Ba2ReO5 (barium rhenium oxide) [Pnma] by r2SCAN meta-GGA → zz component of the Re electric-field-gradient tensor in its principal axis system -5.13 ×10²¹ V/m², quadrupole asymmetry parameter for rhenium 0.25, magnitude of C_Q(Re) 241 MHz, frequency of the uppermost Re NQR line 71.3 MHz
ordered Cd0.5Zn0.5Te0.5Se0.5 [I212121] by r2SCAN+rVV10 → zz component of the Te electric-field-gradient tensor in its principal axis system 5.61 ×10²¹ V/m², quadrupole asymmetry parameter for tellurium 0.10, zz component of the Se electric-field-gradient tensor in its principal axis system -5.62 ×10²¹ V/m², quadrupole asymmetry parameter for selenium 0.01
Hf3Ni2PtZn3 [P-62m] by r2SCAN meta-GGA → zz component of the Hf electric-field-gradient tensor in its principal axis system -5.03 ×10²¹ V/m², magnitude of C_Q(Hf) 410 MHz, frequency of the uppermost Hf NQR line 87.9 MHz, zz component of the Ni electric-field-gradient tensor in its principal axis system 6.35 ×10²¹ V/m², quadrupole asymmetry parameter for nickel 0.00
C8H16N2O12Se2V2 [P-1] by r2SCAN+rVV10 → zz component of the N electric-field-gradient tensor in its principal axis system -2.29 ×10²¹ V/m², quadrupole asymmetry parameter for nitrogen 0.13, magnitude of C_Q(N) 1.13 MHz, frequency of the uppermost N NQR line 0.886 MHz, zz component of the V electric-field-gradient tensor in its principal axis system 3.70 ×10²¹ V/m², quadrupole asymmetry parameter for vanadium 0.13
Rb4PbBr6 (rubidium lead bromide) [R-3c] by r2SCAN+rVV10 → zz component of the Pb electric-field-gradient tensor in its principal axis system -1.31 ×10²¹ V/m², quadrupole asymmetry parameter for lead 0.00, zz component of the Br electric-field-gradient tensor in its principal axis system 9.56 ×10²¹ V/m², quadrupole asymmetry parameter for bromine 0.28, magnitude of C_Q(Br) 71.4 MHz, frequency of the uppermost Br NQR line 36.1 MHz
K2LiTiAs2 (potassium lithium titanium arsenide) [Ibam] by r2SCAN+rVV10 → zz component of the As electric-field-gradient tensor in its principal axis system 7.47 ×10²¹ V/m², quadrupole asymmetry parameter for arsenic 0.36, magnitude of C_Q(As) 56.2 MHz, frequency of the uppermost As NQR line 28.7 MHz
La3YNi2 [C2/m] by r2SCAN meta-GGA → zz component of the Y electric-field-gradient tensor in its principal axis system 5.59 ×10²¹ V/m², quadrupole asymmetry parameter for yttrium 0.02
V5Si [Cmmm] by r2SCAN meta-GGA → zz component of the Si electric-field-gradient tensor in its principal axis system 2.08 ×10²¹ V/m², quadrupole asymmetry parameter for silicon 0.33
C19H14NOPS [P-1] by r2SCAN+rVV10 → zz component of the P electric-field-gradient tensor in its principal axis system 2.86 ×10²¹ V/m², quadrupole asymmetry parameter for phosphorus 0.61, zz component of the O electric-field-gradient tensor in its principal axis system 8.14 ×10²¹ V/m², quadrupole asymmetry parameter for oxygen 0.12, magnitude of C_Q(O) 5.04 MHz, frequency of the uppermost O NQR line 1.51 MHz
HfNi2As (hafnium nickel arsenide) [P63/mmc] by r2SCAN meta-GGA → zz component of the Hf electric-field-gradient tensor in its principal axis system -3.25 ×10²¹ V/m², quadrupole asymmetry parameter for hafnium 0.00, magnitude of C_Q(Hf) 265 MHz, frequency of the uppermost Hf NQR line 56.7 MHz, zz component of the Ni electric-field-gradient tensor in its principal axis system -3.36 ×10²¹ V/m², quadrupole asymmetry parameter for nickel 0.00
Hf2InN (hafnium indium nitride) [R-3m] by r2SCAN meta-GGA → zz component of the Hf electric-field-gradient tensor in its principal axis system 7.28 ×10²¹ V/m², quadrupole asymmetry parameter for hafnium 0.00, magnitude of C_Q(Hf) 593 MHz, frequency of the uppermost Hf NQR line 127 MHz, zz component of the In electric-field-gradient tensor in its principal axis system -24.2 ×10²¹ V/m², quadrupole asymmetry parameter for indium 0.00
AuScO2 (gold scandium oxide) [P63/mmc] by r2SCAN meta-GGA → zz component of the Sc electric-field-gradient tensor in its principal axis system 4.53 ×10²¹ V/m², quadrupole asymmetry parameter for scandium 0.00, magnitude of C_Q(Sc) 24.1 MHz, frequency of the uppermost Sc NQR line 5.16 MHz, zz component of the O electric-field-gradient tensor in its principal axis system 7.58 ×10²¹ V/m², quadrupole asymmetry parameter for oxygen 0.00